Calculated properties

Within r2SCAN meta-GGA, Mg$_{6}$InGa$_{5}$ in Immm is found to have a reflectance (450 nm) of 79 %, a reflectance (550 nm) of 69 %, a reflectance (633 nm) of 76 % and a reflectance (650 nm) of 75 %.
RhPdSn in Pnma was studied in r2SCAN meta-GGA, where its shear modulus equals 43 GPa and its Young's modulus equals 119 GPa.
KCa$_{2}$La$_{5}$Eu$_{4}$ in P-3m1 was studied in r2SCAN+rVV10, where its formation energy equals 0.04 eV/atom.
Ra2La(CO3)3F in P21/m was studied in r2SCAN meta-GGA, where its mean Bader charge (Ra) equals 1.73 e, its mean Bader charge (La) equals 2.31 e, its mean Bader charge (C) equals 2.34 e, its mean Bader charge (O) equals -1.33 e and its mean Bader charge (F) equals -0.84 e.
Hf$_{4}$Mn$_{2}$In$_{5}$ in Pbam was studied in r2SCAN meta-GGA, where its largest atomic moment equals 3.37 μB, its magnetisation equals 0.28 T, its size of the spin polarisation at Fermi level equals 1 % and its lead of parallel spins over the best other order equals 17 meV per magnetic atom.
Within r2SCAN meta-GGA, L21 ScCu$_{2}$Ga is found to have a plasma energy of 5.1 eV, a root mean square Fermi speed of 0.66 ×10⁶ m/s, a coupling weighted logarithmic mean phonon energy of 12 meV, a coupling weighted root mean square phonon energy of 17 meV, a lambda times mean square phonon energy of 98 meV² and a phonon energy below which half of lambda lies of 11 meV.
Within PBE0, the Cl–Ca complex (Cl$_{\mathrm{O}}$–Ca$_{\mathrm{Ga}}$) in β-Ga$_{2}$O$_{3}$ in C2/m is found to have a binding energy (positive if they attract) (Ca_Ga(+1) + Cl_O(+1) → Ca_Ga–Cl_O(+2)) of 0.08 eV, a binding energy (positive if they attract) (Ca_Ga(0) + Cl_O(+1) → Ca_Ga–Cl_O(+1)) of 0.20 eV and a binding energy (positive if they attract) (Ca_Ga(-1) + Cl_O(+1) → Ca_Ga–Cl_O(0)) of 0.49 eV.
Within r2SCAN meta-GGA, TiNbPd$_{6}$ in P4/mmm is found to have a states at the Fermi level of 0.77 per eV per atom.